First-principles data

* orthorhombic YAu₃ (space group #59): BLYP unit cell volume (8 atoms) 174.7 Å³
* monoclinic CsBe₂Br₃Cl₂ (space group #5): r2SCAN+rVV10 unit cell volume (Z = 2) 435.8 Å³
* Au2CuSiTe4 (space group I-4): DFT (r2SCAN) unit cell volume (Z = 2) 450.2 Å³
* orthorhombic BiIr₂NbS₈ (space group #31): PBE+D3(BJ) unit cell volume 477.8 Å³, number of formula units Z 2, volume per atom 19.91 Å³
* triclinic Ga₄AlAs₂N₃ (space group #1): DFT (PBEsol) unit cell volume 148.5 Å³, number of formula units Z 1, volume per atom 14.85 Å³
* monoclinic TaNb₂N₃ (space group #8): MACE-MPA-0 (machine-learned potential) unit cell volume (Z = 2) 131.1 Å³, volume per atom 10.92 Å³
* orthorhombic Cu₂GeSe₂Te (space group #44): MACE-MPA-0 (machine-learned potential) unit cell volume (12 atoms) 288.0 Å³
* rhombohedral Eu₃As₂S₈ (space group #167): r2SCAN+rVV10 unit cell volume (hexagonal axes) 1948 Å³, number of formula units Z 6
* YGa4ScN6 (space group P3m1): DFT (r2SCAN) unit cell volume 155.0 Å³, number of formula units Z 1
* tetragonal CaRu₂SiGe (space group #107): LAK unit cell volume 179.1 Å³, number of atoms in the cell 10
* Hf2ZrC2N (space group P-3m1): DFT (PBEsol) unit cell volume 72.78 Å³, number of atoms in the cell 6
* cubic Rh₂ZnAl (space group #225): HSEsol unit cell volume (Z = 4) 205.9 Å³
* tetragonal HfTiLi (space group #129): PET-OMAD-S (machine-learned potential) unit cell volume 111.8 Å³, number of atoms in the cell 6
* TaNbMo2 (space group Pm): DFT (PBEsol) unit cell volume (4 atoms) 65.30 Å³
* Na2LiMnH6 (space group P-3m1): r2SCAN+rVV10 unit cell volume 110.9 Å³, number of formula units Z 1
* Ga4S2Se3Te (space group Pm): rev-vdW-DF2 unit cell volume 231.4 Å³, number of formula units Z 1, volume per atom 23.14 Å³